* BaCaGa4 (Imm2): DFT (r2SCAN) field gradient Vzz (Ba) 9.55 ×10²¹ V/m², field gradient's asymmetry (Ba) 0.33, quadrupole coupling size (Ba) 54.5 MHz, highest NQR line (Ba) 27.7 MHz, field gradient Vzz (Ca) 0.98 ×10²¹ V/m², field gradient's asymmetry (Ca) 0.17
* Cs$_3$CuAgI (P4/mmm), periodic 1/1 multilayer: MACE-MPA-0 (machine-learned potential) formation energy -0.37 eV per atom
* Ti$_3$Cr$_2$Ge$_3$ (P6$_3$/mcm): DFT-PBEsol density 6.85 g/cm³, energy above competing phases 34 meV/atom, states at Fermi level 0.61 per eV per atom
* CrPd3Pt12 (P4/mmm): DFT (r2SCAN) mean Bader basin volume (Cr) 9.2 Å³, mean Bader basin volume (Pd) 13.5 Å³, mean Bader basin volume (Pt) 15.9 Å³
* C$_6$H$_{16}$Cu$_2$F$_4$N$_2$O$_6$P$_2$ (P2$_1$/c): r2SCAN+rVV10 electron effective mass 22.00 electron masses
* CsGaHfCl6 (P-31c): r2SCAN+rVV10 electron effective mass 15.00 electron masses
* HoNiCu$_4$ (Cmmm), (010) facet, nonmagnetic calculation: DFT (r2SCAN) surface energy 1.71 J/m²
* Ag$_3$AlGa$_2$S$_6$ (P31m), P31m-type order, 67% pairs of dissimilar atoms: DFT-PBEsol theoretical band gap 0.95 eV
* double perovskite La$_2$NiIrO$_6$: r2SCAN+U mean spins with what they induce (Ni) 2 μB, mean spins with what they induce (Ir) 1 μB
* tetragonal CoPt (101)/α-W (110) junction: r2SCAN+rVV10 work of separation 5.09 J/m², shortest distance across 2.45 Å, contact potential 0.210 eV
* CaF$_2$ (Pnma), S$_{\mathrm{F}}$, direct coordinates 0.48 0.25 0.84, Wyckoff symbol 4c: hybrid DFT (HSE06) (remark: further charges may be stable) transition level above valence band (+3/+2) 2.58 eV, transition level below conduction band (+3/+2) 7.44 eV, transition level above valence band (+2/+1) 2.58 eV, transition level below conduction band (+2/+1) 7.44 eV, transition level above valence band (+1/0) 3.61 eV, transition level below conduction band (+1/0) 6.41 eV
* CsInWO$_4$Br$_2$ (C2/m), temperature: 300: Boltzmann equation in PET-MAD, on a structure that the potential relaxed and DFT didn't mean width of the phonons, as a share of their frequency, at 300 K by the Boltzmann equation in a learned potential 10.72 %
* Ca$_3$BiO$_3$Cl$_3$ (Pnma): DFT (r2SCAN) vibrational free energy (50 K) 43 meV/atom, vibrational free energy (100 K) 39 meV/atom, vibrational free energy (200 K) 23 meV/atom, vibrational free energy (298 K) -3 meV/atom, vibrational free energy (600 K) -124 meV/atom, vibrational free energy (1000 K) -341 meV/atom
* BiPaTe$_4$ (P2/m): DFT (r2SCAN) r2SCAN gap without the coupling 0.95 eV
* C$_{18}$H$_{18}$ClFeN (P-1), neutral V$_{\mathrm{H}}$, 2i site at (0.25, 0.16, 0.52), H-rich conditions: r2SCAN+rVV10 unrelaxed formation energy 2.03 eV, change of net moment 1 μB
* C15 LaCo$_2$: r2SCAN+rVV10 theoretical band gap 0.00 eV
* NiAs-type PtSn (P63/mmc): DFT (LDA) elastic constant C13 108.1 GPa, elastic constant C33 321.7 GPa, elastic constant C44 72.38 GPa, Poisson's ratio (Hill average) 0.364, longitudinal speed of sound in a polycrystal 4.140 km/s, transverse speed of sound in a polycrystal 1.911 km/s
* Ti$_4$Ta$_4$SiGe$_3$ (Amm2), ε$_{biax}$ = +2.4% in the (100) plane: DFT-PBEsol (remark: without LO-TO splitting) highest zone-center phonon 341 cm⁻¹
* C$_6$H$_4$Cl$_2$N$_2$O (C2/c): r2SCAN+rVV10 shifted to the HSE06 gap onset of direct absorption at 1 per μm 4.09 eV, theoretical onset above band gap 0.26 eV, onset of direct absorption at 10 per μm 4.12 eV, direct absorption at 589 nm 0.00 per μm, efficiency of an ideal solar cell 0.5 μm thick by direct absorption 0.0 %
* Cs2Ba2HfNb2O10 (I4/mmm): DFT (r2SCAN) magnetic moment 0.00 μB per atom
* La$_2$PtAuZn$_4$ (Amm2): DFT (r2SCAN) bulk modulus 84 GPa
* Er$_4$Pt$_9$Al$_{24}$ (P-1): DFT (r2SCAN) plasma frequency 3.30 eV, rms Fermi velocity 6.26 ×10⁵ m/s, resistivity times mean free path 29.9 ×10⁻¹⁶ Ω m², lowest plasma frequency 2.05 eV, highest plasma frequency 3.83 eV, resistivity times mean free path along best axis 23.2 ×10⁻¹⁶ Ω m²
* SrMg$_2$Cu$_9$ (P6$_3$/mmc): DFT (r2SCAN) formation energy -0.08 eV per atom
* Ag7Te (Fm-3m): DFT (r2SCAN) absorption of a small sphere in water (400 to 700 nm) 23 μm²/μm³, absorption of a small sphere in water (700 to 1350 nm) 2.6 μm²/μm³